Computed values

With r2SCAN+rVV10, we obtain for AgK2PS4 (P-1) an occupied S 3p band center relative to the valence band maximum of -2.38 eV.